[the Bethe-Salpeter equation for an X-ray absorption spectrum (on r2SCAN's bands)] wurtzite-derived Zn₃MoN₄ (remark: at one of N's 3 sites): N K-edge XANES first-peak cross section (BSE) = 1.83 Mb